formula  symmetry  case  theory  remark  result
triclinic C22H32Na2O16  P-1  -  r2SCAN+rVV10  -  stiffness matrix element C44 7.8 GPa; stiffness matrix element C55 9.9 GPa; stiffness matrix element C66 10.2 GPa; stiffness matrix element C14 0.2 GPa; stiffness matrix element C15 -0.2 GPa; stiffness matrix element C16 3.9 GPa
monoclinic C2H8NO2P  P21/c  -  r2SCAN+rVV10  -  avg. Bader charge (C) -0.56 e; avg. Bader charge (H) 0.24 e; avg. Bader charge (P) 3.47 e; avg. Bader charge (O) -1.54 e; avg. Bader charge (N) -1.21 e
orthorhombic Hf1 Sc14 Ti1  Amm2  point defect Hf_i^×, 32-atom cell, from the pure elements  r2SCAN+SOC  -  E_form 1.8 eV
tetragonal C1 Ge2 Nb2 Y2  I4/mmm  -  DFT-r2SCAN  -  principal component of the electric field gradient at the yttrium site -8.11 ×10²¹ V/m²; asymmetry parameter η of the Y EFG tensor 0.00; principal component of the electric field gradient at the niobium site -24.6 ×10²¹ V/m²; asymmetry parameter η of the Nb EFG tensor 0.18; magnitude of the Nb quadrupole coupling constant 190 MHz; position of the highest-frequency peak in the niobium NQR spectrum 31.7 MHz
orthorhombic C2 F5 La4  Immm  -  DFT-r2SCAN  -  calculated energy band gap 0.0 eV
tetragonal Cu6 Mo1 Se8 Ti1  P-42m  -  DFT-r2SCAN  -  magnitude of the Mo quadrupole coupling constant 1.55 MHz; position of the highest-frequency peak in the molybdenum NQR spectrum 0.464 MHz
orthorhombic-II HfO2  -  -  r2SCAN with spin–orbit coupling  -  SOC-induced valence-band spin splitting 0.00 meV; α (VB spin splitting) 0.00 eV Å; spin splitting of the conduction band 0.00 meV; k-linear conduction-band spin-splitting coefficient 0.00 eV Å
rhombohedral C4 Ca1 Mg3 O12  R32  -  DFT-r2SCAN  signs depend on the cell's orientation  purely electronic Pockels coefficient r11 -0.78 pm/V; purely electronic Pockels coefficient r41 0.00 pm/V
monoclinic Cl6 Rb2 U1  C2/m  -  r2SCAN+U  -  minimum U–Cl interatomic distance 2.63 angstrom; minimum Rb–Cl interatomic distance 3.35 angstrom
monoclinic Ba1 Co1 Ge1 Sr1  Pm  1 + 1 superlattice  DFT-r2SCAN  -  calculated energy band gap 0.0 eV
cubic Al1 Ge1 Ru2  Fm-3m  -  DFT-r2SCAN  -  L* 66; CIELAB a* -4; b* (CIELAB color) -9; CIELAB chroma C* 10
Cu2HgSnSeS3  Cm  Hg vacancy, in the growth that favours it most  r2SCAN with HSE06 band edges  -  charge-state 0 formation energy (EF at the VB maximum) 1.68 eV; charge-state -1 formation energy (EF at the VB maximum) 1.87 eV; charge-state -2 formation energy (EF at the VB maximum) 2.07 eV